Simulation summary

Cu$_2$MnGaS$_4$ (space group I$\bar{4}$2m, #121), calculated at 300 K
functional: r2SCAN meta-GGA
percentage ratio of third-order to harmonic forces under classical thermal sampling: 22
percentage share of four-phonon interactions in the scattering of heat-conducting phonons: 18
percentage contribution of tunneling to thermal conductivity: 1

BaZnGeSe$_4$ (space group Ama2, #40), calculated at 300 K
functional: r²SCAN+rVV10
percentage ratio of third-order to harmonic forces under classical thermal sampling: 19
percentage share of four-phonon interactions in the scattering of heat-conducting phonons: 7
percentage contribution of tunneling to thermal conductivity: 5

calcite-type GaBO$_3$ (space group R$\bar{3}$c, #167), calculated at 600 K
functional: r2SCAN meta-GGA
percentage ratio of third-order to harmonic forces under classical thermal sampling: 17
percentage share of four-phonon interactions in the scattering of heat-conducting phonons: 7
percentage contribution of tunneling to thermal conductivity: 7

NiTaO4 (space group I41md), at 600 K
functional: r²SCAN+U
percentage ratio of third-order to harmonic forces under classical thermal sampling: 22
percentage share of four-phonon interactions in the scattering of heat-conducting phonons: 11
percentage contribution of tunneling to thermal conductivity: 15

BaSiTeO6 (space group P-31c), at 600 K
functional: r2SCAN meta-GGA
percentage ratio of third-order to harmonic forces under classical thermal sampling: 16
percentage share of four-phonon interactions in the scattering of heat-conducting phonons: 8
percentage contribution of tunneling to thermal conductivity: 9

Y$_2$ScInS$_6$ (space group R3, #146), calculated at 600 K
functional: r2SCAN meta-GGA
percentage ratio of third-order to harmonic forces under classical thermal sampling: 27
percentage share of four-phonon interactions in the scattering of heat-conducting phonons: 11
percentage contribution of tunneling to thermal conductivity: 24

Li$_3$BP$_2$O$_8$ (space group P$\bar{1}$, #2), calculated at 300 K
functional: r2SCAN meta-GGA
percentage ratio of third-order to harmonic forces under classical thermal sampling: 13
percentage share of four-phonon interactions in the scattering of heat-conducting phonons: 14
percentage contribution of tunneling to thermal conductivity: 20

CaV(BO3)2 (space group P-1), at 600 K
functional: r²SCAN+U
percentage ratio of third-order to harmonic forces under classical thermal sampling: 20
percentage share of four-phonon interactions in the scattering of heat-conducting phonons: 9
percentage contribution of tunneling to thermal conductivity: 14

ordered Hg$_{0.5}$Cd$_{0.5}$Se (space group P3m1, #156), calculated at 300 K
functional: r²SCAN+rVV10
percentage ratio of third-order to harmonic forces under classical thermal sampling: 27
percentage share of four-phonon interactions in the scattering of heat-conducting phonons: 48
percentage contribution of tunneling to thermal conductivity: 9

Y$_3$MnGaS$_7$ (space group P6$_3$, #173), calculated at 300 K
functional: r2SCAN meta-GGA
percentage ratio of third-order to harmonic forces under classical thermal sampling: 18
percentage share of four-phonon interactions in the scattering of heat-conducting phonons: 5
percentage contribution of tunneling to thermal conductivity: 14

Ba$_4$As$_2$S (space group I$\bar{4}$2d, #122), calculated at 600 K
functional: r²SCAN+rVV10
percentage ratio of third-order to harmonic forces under classical thermal sampling: 27
percentage share of four-phonon interactions in the scattering of heat-conducting phonons: 16
percentage contribution of tunneling to thermal conductivity: 36

clinopyroxene CaZnGe$_2$O$_6$, calculated at 300 K
functional: r2SCAN meta-GGA
percentage ratio of third-order to harmonic forces under classical thermal sampling: 16
percentage share of four-phonon interactions in the scattering of heat-conducting phonons: 8
percentage contribution of tunneling to thermal conductivity: 13

Ca$_2$SnO$_2$S$_2$ (space group C2/m, #12), calculated at 600 K
functional: r2SCAN meta-GGA
percentage ratio of third-order to harmonic forces under classical thermal sampling: 25
percentage share of four-phonon interactions in the scattering of heat-conducting phonons: 20
percentage contribution of tunneling to thermal conductivity: 18

sarcopside-type Mg$_3$(PO$_4$)$_2$, calculated at 300 K
functional: r2SCAN meta-GGA
percentage ratio of third-order to harmonic forces under classical thermal sampling: 13
percentage share of four-phonon interactions in the scattering of heat-conducting phonons: 4
percentage contribution of tunneling to thermal conductivity: 6

trilayer nickelate La$_4$Ni$_3$O$_8$, calculated at 600 K
functional: r²SCAN+U
percentage ratio of third-order to harmonic forces under classical thermal sampling: 25
percentage share of four-phonon interactions in the scattering of heat-conducting phonons: 15
percentage contribution of tunneling to thermal conductivity: 21

Sc$_2$InIrO$_8$ (space group Cmmm, #65), calculated at 600 K
functional: r2SCAN meta-GGA
percentage ratio of third-order to harmonic forces under classical thermal sampling: 22
percentage share of four-phonon interactions in the scattering of heat-conducting phonons: 13
percentage contribution of tunneling to thermal conductivity: 10

Ca$_3$AlP$_3$ (space group Cmce, #64), calculated at 600 K
functional: r2SCAN meta-GGA
percentage ratio of third-order to harmonic forces under classical thermal sampling: 26
percentage share of four-phonon interactions in the scattering of heat-conducting phonons: 12
percentage contribution of tunneling to thermal conductivity: 28

Sc$_2$Se$_2$S (space group C2/m, #12), calculated at 300 K
functional: r2SCAN meta-GGA
percentage ratio of third-order to harmonic forces under classical thermal sampling: 17
percentage share of four-phonon interactions in the scattering of heat-conducting phonons: 5
percentage contribution of tunneling to thermal conductivity: 5

K$_2$Li$_3$FeO$_4$ (space group P2$_1$/c, #14), calculated at 300 K
functional: r²SCAN+U
percentage ratio of third-order to harmonic forces under classical thermal sampling: 22
percentage share of four-phonon interactions in the scattering of heat-conducting phonons: 11
percentage contribution of tunneling to thermal conductivity: 25

Ga$_3$SiCN$_3$ (space group Pm, #6), calculated at 600 K
functional: r2SCAN meta-GGA
percentage ratio of third-order to harmonic forces under classical thermal sampling: 18
percentage share of four-phonon interactions in the scattering of heat-conducting phonons: 6
percentage contribution of tunneling to thermal conductivity: 0.00

SrScAsH2 (space group Cmcm), at 600 K
functional: r2SCAN meta-GGA
percentage ratio of third-order to harmonic forces under classical thermal sampling: 26
percentage share of four-phonon interactions in the scattering of heat-conducting phonons: 14
percentage contribution of tunneling to thermal conductivity: 5

BP (space group R$\bar{3}$m, #166), calculated at 300 K
functional: r2SCAN meta-GGA
percentage ratio of third-order to harmonic forces under classical thermal sampling: 10
percentage share of four-phonon interactions in the scattering of heat-conducting phonons: 2
percentage contribution of tunneling to thermal conductivity: 0.00

Sr2MnAs2 (space group Ibam), at 300 K
functional: r²SCAN+rVV10
percentage ratio of third-order to harmonic forces under classical thermal sampling: 18
percentage share of four-phonon interactions in the scattering of heat-conducting phonons: 7
percentage contribution of tunneling to thermal conductivity: 5

Ba$_3$Rh(CN)$_3$ (space group P6$_3$/m, #176), calculated at 300 K
functional: r2SCAN meta-GGA
percentage ratio of third-order to harmonic forces under classical thermal sampling: 19

CaSc$_2$VO$_6$ (space group P1, #1), calculated at 300 K
functional: r²SCAN+U
percentage ratio of third-order to harmonic forces under classical thermal sampling: 15
percentage share of four-phonon interactions in the scattering of heat-conducting phonons: 4
percentage contribution of tunneling to thermal conductivity: 10

Sc$_2$WO$_6$ (space group P321, #150), calculated at 600 K
functional: r2SCAN meta-GGA
percentage ratio of third-order to harmonic forces under classical thermal sampling: 21
percentage share of four-phonon interactions in the scattering of heat-conducting phonons: 10
percentage contribution of tunneling to thermal conductivity: 37

Sc$_4$N$_2$Se$_3$ (space group C2/m, #12), calculated at 300 K
functional: r2SCAN meta-GGA
percentage ratio of third-order to harmonic forces under classical thermal sampling: 15
percentage share of four-phonon interactions in the scattering of heat-conducting phonons: 11
percentage contribution of tunneling to thermal conductivity: 4

YCrTiO$_5$ (space group Pbam, #55), calculated at 300 K
functional: r²SCAN+U
percentage ratio of third-order to harmonic forces under classical thermal sampling: 14
percentage share of four-phonon interactions in the scattering of heat-conducting phonons: 9
percentage contribution of tunneling to thermal conductivity: 13

KV$_5$Se$_8$ (space group Cm, #8), calculated at 600 K
functional: r2SCAN meta-GGA
percentage ratio of third-order to harmonic forces under classical thermal sampling: 26
percentage share of four-phonon interactions in the scattering of heat-conducting phonons: 17
percentage contribution of tunneling to thermal conductivity: 26

clinopyroxene ZnSiO3 (space group C2/c), at 300 K
functional: r2SCAN meta-GGA
percentage ratio of third-order to harmonic forces under classical thermal sampling: 14
percentage share of four-phonon interactions in the scattering of heat-conducting phonons: 19
percentage contribution of tunneling to thermal conductivity: 18

Ba$_2$Ge$_2$Se$_5$ (space group Pnma, #62), calculated at 300 K
functional: r²SCAN+rVV10
percentage ratio of third-order to harmonic forces under classical thermal sampling: 20
percentage share of four-phonon interactions in the scattering of heat-conducting phonons: 6
percentage contribution of tunneling to thermal conductivity: 13

BeZnGe$_2$As$_4$ (space group I$\bar{4}$2m, #121), calculated at 300 K
functional: r2SCAN meta-GGA
percentage ratio of third-order to harmonic forces under classical thermal sampling: 16
percentage share of four-phonon interactions in the scattering of heat-conducting phonons: 8
percentage contribution of tunneling to thermal conductivity: 0.00